First-principles data

Mn2NiGe (space group P4/mmm)
functional: DFT-r2SCAN
remark: metallic, and in good metals electrons carry most of the heat
B/G: 1.62
P-wave velocity VP: 5.24 km/s
transverse sound velocity: 3.05 km/s
average acoustic velocity: 3.38 km/s
θD: 427 K
κph,min: 1.1 W/m·K

ZrTe2S (space group P21/m)
functional: r2SCAN+rVV10
remark: metallic, and in good metals electrons carry most of the heat
B/G: 1.64
P-wave velocity VP: 2.85 km/s
transverse sound velocity: 1.65 km/s
average acoustic velocity: 1.84 km/s
θD: 181 K
κph,min: 0.38 W/m·K

NiPt6Al2 (space group Fmmm)
functional: DFT-r2SCAN
remark: metallic, and in good metals electrons carry most of the heat
B/G: 2.85
P-wave velocity VP: 4.53 km/s
transverse sound velocity: 2.21 km/s
average acoustic velocity: 2.49 km/s
θD: 305 K
κph,min: 0.85 W/m·K

Mg2ZnN2 (space group I4/mmm)
functional: DFT-r2SCAN
B/G: 1.91
P-wave velocity VP: 7.19 km/s
transverse sound velocity: 4.00 km/s
average acoustic velocity: 4.45 km/s
θD: 581 K
κph,min: 1.6 W/m·K

BaRh2(SeO3)4 (space group P2/c)
functional: DFT-r2SCAN
B/G: 2.13
P-wave velocity VP: 4.43 km/s
transverse sound velocity: 2.38 km/s
average acoustic velocity: 2.66 km/s
θD: 324 K
κph,min: 0.86 W/m·K

ScZr5Al6 (space group Immm)
functional: DFT-r2SCAN
remark: metallic, and in good metals electrons carry most of the heat
B/G: 1.76
P-wave velocity VP: 6.19 km/s
transverse sound velocity: 3.52 km/s
average acoustic velocity: 3.91 km/s
θD: 435 K
κph,min: 1.0 W/m·K

NaLi2AsO4 (space group Pmn21)
functional: DFT-r2SCAN
B/G: 1.89
P-wave velocity VP: 5.73 km/s
transverse sound velocity: 3.20 km/s
average acoustic velocity: 3.56 km/s
θD: 471 K
κph,min: 1.3 W/m·K

Ti2PtCu (space group P4/mmm)
functional: DFT-r2SCAN
remark: metallic, and in good metals electrons carry most of the heat
B/G: 2.78
P-wave velocity VP: 4.95 km/s
transverse sound velocity: 2.44 km/s
average acoustic velocity: 2.74 km/s
θD: 332 K
κph,min: 0.91 W/m·K

C10H22Cl6Ga2Se2 (space group P-1)
functional: r2SCAN+rVV10
B/G: 2.13
P-wave velocity VP: 2.93 km/s
transverse sound velocity: 1.58 km/s
average acoustic velocity: 1.76 km/s
θD: 228 K
κph,min: 0.64 W/m·K

Mg4AgZn3 (space group R-3m)
functional: DFT-r2SCAN
remark: metallic, and in good metals electrons carry most of the heat
B/G: 2.31
P-wave velocity VP: 4.50 km/s
transverse sound velocity: 2.36 km/s
average acoustic velocity: 2.64 km/s
θD: 302 K
κph,min: 0.76 W/m·K

Ni2IrPt2 (space group R-3m)
functional: DFT-r2SCAN
remark: metallic, and in good metals electrons carry most of the heat
B/G: 2.77
P-wave velocity VP: 4.72 km/s
transverse sound velocity: 2.33 km/s
average acoustic velocity: 2.62 km/s
θD: 327 K
κph,min: 0.92 W/m·K

Ni(SO4)2 (space group R3)
functional: r2SCAN+U
B/G: 1.54
P-wave velocity VP: 3.84 km/s
transverse sound velocity: 2.26 km/s
average acoustic velocity: 2.51 km/s
θD: 311 K
κph,min: 0.81 W/m·K

Sr4HgSn2 (space group R-3m)
functional: DFT-r2SCAN
B/G: 1.40
P-wave velocity VP: 3.38 km/s
transverse sound velocity: 2.04 km/s
average acoustic velocity: 2.26 km/s
θD: 202 K
κph,min: 0.37 W/m·K

Sc4GePSe2 (space group P2/m)
functional: DFT-r2SCAN
remark: metallic, and in good metals electrons carry most of the heat
B/G: 1.46
P-wave velocity VP: 6.08 km/s
transverse sound velocity: 3.63 km/s
average acoustic velocity: 4.02 km/s
θD: 439 K
κph,min: 1.0 W/m·K

Sr3Mn2NbO9 (space group P-3m1)
functional: r2SCAN+U
B/G: 1.62
P-wave velocity VP: 7.48 km/s
transverse sound velocity: 4.36 km/s
average acoustic velocity: 4.83 km/s
θD: 629 K
κph,min: 1.7 W/m·K

HfTi2AgN (space group P4/mmm)
functional: DFT-r2SCAN
remark: metallic, and in good metals electrons carry most of the heat
B/G: 2.13
P-wave velocity VP: 5.66 km/s
transverse sound velocity: 3.04 km/s
average acoustic velocity: 3.40 km/s
θD: 409 K
κph,min: 1.1 W/m·K

Ba5Al6 (space group P-6m2)
functional: DFT-r2SCAN
remark: metallic, and in good metals electrons carry most of the heat
B/G: 1.61
P-wave velocity VP: 3.65 km/s
transverse sound velocity: 2.13 km/s
average acoustic velocity: 2.36 km/s
θD: 220 K
κph,min: 0.43 W/m·K

ScRhIn2 (space group I4/mmm)
functional: DFT-r2SCAN
remark: metallic, and in good metals electrons carry most of the heat
B/G: 2.16
P-wave velocity VP: 4.26 km/s
transverse sound velocity: 2.28 km/s
average acoustic velocity: 2.54 km/s
θD: 281 K
κph,min: 0.67 W/m·K

La2Zn3Sn3 (space group Pmmm)
functional: DFT-r2SCAN
remark: metallic, and in good metals electrons carry most of the heat
B/G: 2.01
P-wave velocity VP: 3.63 km/s
transverse sound velocity: 1.99 km/s
average acoustic velocity: 2.22 km/s
θD: 227 K
κph,min: 0.50 W/m·K

CsSiTe3 (space group Cc)
functional: r2SCAN+rVV10
B/G: 1.99
P-wave velocity VP: 2.26 km/s
transverse sound velocity: 1.24 km/s
average acoustic velocity: 1.38 km/s
θD: 122 K
κph,min: 0.23 W/m·K

Cu5Mn2O10 (space group P-1)
functional: r2SCAN+U
B/G: 1.79
P-wave velocity VP: 4.90 km/s
transverse sound velocity: 2.77 km/s
average acoustic velocity: 3.08 km/s
θD: 405 K
κph,min: 1.1 W/m·K

In3PS3 (space group Pmn21)
functional: r2SCAN+rVV10
B/G: 2.21
P-wave velocity VP: 3.51 km/s
transverse sound velocity: 1.86 km/s
average acoustic velocity: 2.08 km/s
θD: 209 K
κph,min: 0.46 W/m·K

YNbAl4 (space group F-43m)
functional: DFT-r2SCAN
remark: metallic, and in good metals electrons carry most of the heat
B/G: 1.33
P-wave velocity VP: 7.10 km/s
transverse sound velocity: 4.34 km/s
average acoustic velocity: 4.80 km/s
θD: 546 K
κph,min: 1.3 W/m·K

Mg2ScCr3S8 (space group R-3m)
functional: DFT-r2SCAN
B/G: 2.56
P-wave velocity VP: 6.42 km/s
transverse sound velocity: 3.26 km/s
average acoustic velocity: 3.65 km/s
θD: 404 K
κph,min: 0.99 W/m·K

ZnMnSnO4 (space group P4122)
functional: r2SCAN+U
B/G: 2.94
P-wave velocity VP: 6.13 km/s
transverse sound velocity: 2.97 km/s
average acoustic velocity: 3.34 km/s
θD: 432 K
κph,min: 1.3 W/m·K

Ti6InSn (space group Pm-3)
functional: DFT-r2SCAN
remark: metallic, and in good metals electrons carry most of the heat
B/G: 1.77
P-wave velocity VP: 5.78 km/s
transverse sound velocity: 3.28 km/s
average acoustic velocity: 3.65 km/s
θD: 412 K
κph,min: 0.99 W/m·K

Pd2ZnIn (space group P4/mmm)
functional: DFT-r2SCAN
remark: metallic, and in good metals electrons carry most of the heat
B/G: 4.82
P-wave velocity VP: 4.22 km/s
transverse sound velocity: 1.70 km/s
average acoustic velocity: 1.93 km/s
θD: 229 K
κph,min: 0.68 W/m·K

La2AgGa3 (space group Fmmm)
functional: DFT-r2SCAN
remark: metallic, and in good metals electrons carry most of the heat
B/G: 2.00
P-wave velocity VP: 4.10 km/s
transverse sound velocity: 2.24 km/s
average acoustic velocity: 2.50 km/s
θD: 257 K
κph,min: 0.57 W/m·K

InNb3O9 (space group P21)
functional: DFT-r2SCAN
B/G: 2.16
P-wave velocity VP: 5.13 km/s
transverse sound velocity: 2.74 km/s
average acoustic velocity: 3.06 km/s
θD: 397 K
κph,min: 1.1 W/m·K

LaMgNi8B2 (space group P6/mmm)
functional: DFT-r2SCAN
remark: metallic, and in good metals electrons carry most of the heat
B/G: 2.21
P-wave velocity VP: 5.89 km/s
transverse sound velocity: 3.13 km/s
average acoustic velocity: 3.50 km/s
θD: 454 K
κph,min: 1.3 W/m·K

La4Ir2Sn3Ge2 (space group C2/m)
functional: DFT-r2SCAN
remark: metallic, and in good metals electrons carry most of the heat
B/G: 2.57
P-wave velocity VP: 3.65 km/s
transverse sound velocity: 1.85 km/s
average acoustic velocity: 2.07 km/s
θD: 209 K
κph,min: 0.47 W/m·K

Zr3CN2 (space group C2/c)
functional: DFT-r2SCAN
remark: metallic, and in good metals electrons carry most of the heat
B/G: 1.45
P-wave velocity VP: 8.30 km/s
transverse sound velocity: 4.98 km/s
average acoustic velocity: 5.51 km/s
θD: 708 K
κph,min: 1.9 W/m·K